First-principles data

orthorhombic CaBr2 | DFT (PBEsol) | conventional cell volume (6 atoms): 191.9 Å³
MnPt2Se6 (manganese platinum selenide) (P-31m) | r2SCAN meta-GGA | unit-cell volume: 209.7 Å³ | number of formula units Z: 1
SnZnO2 (tin zinc oxide) (P2_1/m) | r2SCAN+rVV10 | cell volume: 117.8 Å³ | number of atoms in the cell: 8 | volume per atom: 14.72 Å³
K2FeGe3Se8 (P2_1) | MS2 | unit cell volume: 1646 Å³ | number of formula units Z: 4 | volume per atom: 29.39 Å³
YLuCl6 (yttrium lutetium chloride) (C2) | PBE+D3(BJ) | cell volume V: 471.9 Å³ | number of formula units Z: 2
ZnAuF3 (zinc gold fluoride) (Pca2_1) | r2SCAN meta-GGA | volume of the unit cell: 267.2 Å³ | number of formula units Z: 4
Ga2VO4 (gallium vanadium oxide) (P4_122) | r2SCAN+U | unit cell volume: 291.8 Å³ | number of atoms in the cell: 28
Sc-Ni-Hg compound Sc3Ni2Hg (P4/mmm) | DFT-LDA | cell volume (Z = 1): 99.02 Å³
Ba3Tb2P4S16 (Pbcn) | revPBE+D3 | volume of the conventional unit cell: 2390 Å³ | number of atoms in the cell: 100
Se3MoO12 (P4) | DFT (PBEsol) | unit cell volume: 215.5 Å³ | number of formula units Z: 1
BiSe (bismuth selenide) (P4/nmm) | r2SCAN+rVV10 | conventional cell volume (4 atoms): 113.6 Å³ | volume per atom: 28.41 Å³
Np-In-Ga compound Np2In5Ga (Pbam) | r2SCAN meta-GGA | volume of the unit cell: 389.8 Å³ | number of formula units Z: 2 | volume per atom: 24.36 Å³
Ba3RhN3 (barium rhodium nitride) (P6_3/m) | r2SCAN meta-GGA | volume of the conventional unit cell: 316.4 Å³ | number of formula units Z: 2
AuCu3-type ScPd3 | r2SCAN meta-GGA | unit cell volume (Z = 1): 62.73 Å³
Ti-Nb-Mo-Co compound TiNb2Mo3Co7 (R3m) | r2SCAN meta-GGA (remark: doubtful) | unit-cell volume (hexagonal axes): 517.9 Å³ | number of formula units Z: 3
Ba-Ni compound BaNi (P6_3/mmc) | r2SCAN meta-GGA | unit cell volume (4 atoms): 108.4 Å³
CaCuSb (P-6m2) | r2SCAN meta-GGA | volume of the unit cell: 211.7 Å³ | number of formula units Z: 3 | volume per atom: 23.52 Å³
RbBaSrO6Cl (R3m) | DFT (PBEsol) | conventional cell volume (hexagonal axes, 30 atoms): 474.4 Å³
Lu-Sn compound Lu5Sn3 (P6_3/mcm) | DFT (PBE) | unit-cell volume: 425.8 Å³ | number of formula units Z: 2
ZrTiC (zirconium titanium carbide) (R3m) | DFT (PBEsol) | conventional cell volume (hexagonal axes): 541.6 Å³ | number of atoms in the cell: 36
hexagonal ZnTe (P6_3mc) | DFT (PBEsol) | unit cell volume: 111.8 Å³ | number of atoms in the cell: 4
malayaite (CaSnSiO5) | r2SCAN+D4 | cell volume V (Z = 4): 388.8 Å³
ZnTeO4 (P2/c) | HSE06 hybrid DFT | conventional cell volume (Z = 2): 134.5 Å³ | volume per atom: 11.21 Å³
ordered MgS0.5Se0.5 (R3m) | DFT (PBE) | cell volume (hexagonal axes): 298.9 Å³ | number of atoms in the cell: 12